First-principles data

## As2BiSn4 [No. 1]
GGA-PBEsol results
formation energy: 0.02 eV per atom

## Pt3Ti3Zn2 [No. 71]
r²SCAN results
second-order elastic constant C44: 135 GPa
second-order elastic constant C55: 120 GPa
second-order elastic constant C66: 85.9 GPa